Calculated properties

epsilon-Ti2N | PBE | volume of the unit cell (6 atoms) 74.66 Å³